Simulation summary

BaAg2GeS4 (I222, No. 23) by r2SCAN+rVV10, harmonic → ratio of the lowest phonon gap's upper edge to its lower (1 if there is no gap) by r2SCAN 1.29, zero-point energy by r2SCAN 32.1 meV per atom, vibrational entropy at 298 K by r2SCAN 298.4 J/(mol K)